Computed values

ordered Ta0.5Nb0.5Al [P4/mmm]
functional: DFT-r2SCAN
mean Bader charge (Ta): -0.36 e
mean Bader charge (Nb): 0.10 e
mean Bader charge (Al): 0.13 e

Ru3Rh2Pt [C2/m]
functional: DFT-r2SCAN
absorption of a small sphere in water (400 to 700 nm): 6.3 μm²/μm³
absorption of a small sphere in water (700 to 1350 nm): 1.5 μm²/μm³

Ba3IrC4 (barium iridium carbide) [C2/m]
functional: DFT-r2SCAN
plasma frequency: 2.43 eV
rms Fermi velocity: 3.75 ×10⁵ m/s
resistivity times mean free path: 33.7 ×10⁻¹⁶ Ω m²
lowest plasma frequency: 1.94 eV
highest plasma frequency: 2.76 eV
resistivity times mean free path along best axis: 26.3 ×10⁻¹⁶ Ω m²

C15H19NO2S [P-1]
functional: r2SCAN+rVV10
mean Bader basin volume (C): 9.3 Å³
mean Bader basin volume (H): 6.3 Å³
mean Bader basin volume (O): 18.9 Å³
mean Bader basin volume (N): 11.2 Å³
mean Bader basin volume (S): 7.1 Å³

Zr2Co2Li intermetallic [Immm]
functional: DFT-r2SCAN
volume: 15.6 Å³/atom

Au6Zn2Al [C2/m]
functional: DFT-r2SCAN
mean interband ε2 from 800 to 2500 nm: 46

C5H5CdCl3N4 [P2_1/c]
functional: r2SCAN+rVV10
energy above hull: 219 meV/atom
cohesive energy: 4.45 eV/atom
density: 2.37 g/cm³

Pd8In2Sn intermetallic [Immm]
functional: DFT-r2SCAN
field gradient Vzz (In): -4.88 ×10²¹ V/m²
field gradient's asymmetry (In): 0.56
quadrupole coupling size (In): 91.0 MHz
highest NQR line (In): 14.8 MHz
field gradient Vzz (Sn): 6.85 ×10²¹ V/m²
field gradient's asymmetry (Sn): 0.59

Ta4Mo [I4/m], (100) surface, 18.2 Å film
functional: r2SCAN+D3(BJ)
density of states within about 0.2 eV of the Fermi level: 0.955 states/eV per atom

Ba2Ag2S2Se [C2/m]
functional: vdW-DF-cx
volume: 27.4 Å³/atom

Y5ScNi2Zn4 intermetallic [C2/m], ε_biax = +2% in the (001) plane
functional: DFT-HSE06
volume: 21.6 Å³/atom

MgAl2Se4 [I-4]
functional: DFT-r2SCAN
refractive indices for light polarised (across c): 2.222
refractive indices for light polarised (along c): 2.255

CoZr2S4 (cobalt zirconium sulfide) [Cm], (100) surface plane, outermost layer 4 S, subsurface 4 Zr, 4 S and Co, from the bulk band edges
functional: DFT-r2SCAN
surface ionization energy: 5.65 eV

BaCoTeO6 [C2]
functional: r2SCAN+U
largest spin moment within a sphere: 0.96 μB

RaTiO3 [Pm-3m]
functional: DFT-r2SCAN
mean electron mass: 0.76 m_e

Ta5V intermetallic [P4/mmm], +1.5% [110] uniaxial strain
functional: DFT-HSE06
lowest optical phonon at the zone centre (negative if imaginary): 45.37 cm⁻¹

Ba2AgInO4 (barium silver indium oxide) [P4/mmm]
functional: DFT-r2SCAN
field gradient Vzz (In): 16.2 ×10²¹ V/m²
field gradient's asymmetry (In): 0.00
quadrupole coupling size (In): 302 MHz
highest NQR line (In): 50.4 MHz

Nb2CrMn3Ir6 intermetallic [C2/m]
functional: DFT-PBEsol
remark: doubtful
energy of formation: -0.37 eV/atom

Al3InO6 [C2/m]
functional: DFT-HSE06
computed band gap: 3.02 eV

CaBiO3 [R3], at 300 K
functional: DFT-r2SCAN
frequency below which heat is carried in 100 nm grains (50%): 51 cm-1
frequency below which heat is carried in 100 nm grains (90%): 195 cm-1

ScZr4Ga intermetallic [Cmmm]
functional: DFT-PBEsol
lowest optical phonon at the zone centre (negative if imaginary): 63.37 cm⁻¹

SrPtNpO6 [P-31c]
functional: DFT-r2SCAN
mean Bader charge (Sr): 1.70 e
mean Bader charge (Pt): 1.61 e
mean Bader charge (Np): 2.77 e
mean Bader charge (O): -1.01 e

skutterudite IrP3
functional: DFT-r2SCAN
field gradient Vzz (P): -6.31 ×10²¹ V/m²
field gradient's asymmetry (P): 0.69

Rb4FeSbCl12 [P4/mmm]
functional: r2SCAN+U+rVV10
sizes of spin moments (with spin-orbit coupling, Fe): 4.07 μB